[r2SCAN meta-GGA] Sb2InS4Cl [P-1]: cell volume V = 193.3 Å³, number of formula units Z = 1
[r2SCAN meta-GGA] Zn2Ga2O5 [P21]: cell volume V (Z = 8) = 771.1 Å³
[r2SCAN meta-GGA] RbKCa2F6 [#225]: cell volume V (40 atoms) = 701.7 Å³
[HSEsol] CoSnCl2F4 [#2]: cell volume V = 145.3 Å³, number of atoms in the cell = 8, volume per atom = 18.16 Å³
[DFT (PBEsol)] Lu4CuIn3 [#123]: cell volume V = 181.1 Å³, number of atoms in the cell = 8
[Stillinger-Weber (force field)] Zn2CdTe3 [#36]: cell volume V = 723.5 Å³, number of formula units Z = 4, volume per atom = 30.14 Å³
[DFT (PBEsol)] PdZn2Al [#194]: cell volume V = 121.0 Å³, number of formula units Z = 2
[r2SCAN meta-GGA] Cs2Na3InO4 [#14]: cell volume V (Z = 4) = 749.6 Å³
[r2SCAN meta-GGA] BaNi2In9 [#191]: cell volume V = 288.7 Å³, number of formula units Z = 1
[vdW-DF3-opt2] cubic perovskite RbCaF3: cell volume V (5 atoms) = 87.85 Å³
[MACE-MPA-0 (machine-learned potential)] Ti8Ni [#139]: cell volume V (Z = 2) = 288.6 Å³
[r2SCAN meta-GGA] LiSrAgSiS4 [I-4]: cell volume V = 338.6 Å³, number of atoms in the cell = 16
[r²SCAN+rVV10] HfRuIr2Ga2 [#164]: cell volume V (6 atoms) = 88.14 Å³
[r2SCAN meta-GGA] Ba2NiIrIn4 [#38]: cell volume V (16 atoms) = 417.3 Å³
[PBEsol+D3(BJ)] BaMgSe2 [Cm]: cell volume V = 204.7 Å³, number of formula units Z = 2, volume per atom = 25.59 Å³
[HSE06 hybrid DFT] MgAlAsSe [#31]: cell volume V (Z = 4) = 392.6 Å³
[HSE06 hybrid DFT] Ca3Al2Sb4 [Pnnm]: cell volume V (Z = 2) = 527.0 Å³, volume per atom = 29.28 Å³
[PET-MAD-S 1.6 (machine-learned potential)] ZnCN2 [#194]: cell volume V = 84.43 Å³, number of formula units Z = 2
[SevenNet-0 (machine-learned potential)] HfZr3S8 [R-3m]: cell volume V (hexagonal axes) = 735.4 Å³, number of formula units Z = 3
[DFT (PBE)] PbRuO3 [R3m]: cell volume V (hexagonal axes, Z = 3) = 192.3 Å³
[r2SCAN meta-GGA] Ba2PbTeO6 [C2/m]: cell volume V (20 atoms) = 324.8 Å³
[PET-OMat-S (machine-learned potential)] Nb2C [Pnma]: cell volume V (Z = 4) = 171.3 Å³, volume per atom = 14.28 Å³
[r2SCAN meta-GGA] Mg3Cu4Ge2 [#189]: cell volume V = 139.1 Å³, number of atoms in the cell = 9
[r2SCAN meta-GGA] TaNb2Si3Ge3 [#5]: cell volume V = 275.4 Å³, number of formula units Z = 2
[r2SCAN meta-GGA] Li2TiTeO6 [#146]: cell volume V (hexagonal axes, Z = 3) = 321.0 Å³, volume per atom = 10.70 Å³
[r²SCAN+U] CaVO2 [R-3m]: cell volume V (hexagonal axes) = 139.3 Å³, number of formula units Z = 3, volume per atom = 11.61 Å³
[DFT (PBEsol)] Al4GaN3As2 [#1]: cell volume V (Z = 1) = 145.2 Å³
[r2SCAN meta-GGA] LuPdGe [P63mc]: cell volume V = 113.7 Å³, number of atoms in the cell = 6
[rMS-RPBEl] SrAgPtSi2 [#119]: cell volume V (Z = 2) = 192.0 Å³
[r2SCAN meta-GGA] Sc2Cr2C3 [C2/m]: cell volume V (14 atoms) = 164.2 Å³, volume per atom = 11.73 Å³
[DFT (PBEsol)] Sr3Ga2As4 [C2/c]: cell volume V (36 atoms) = 951.4 Å³
[optB88-vdW] LuTaAs2 [#194]: cell volume V (Z = 2) = 161.3 Å³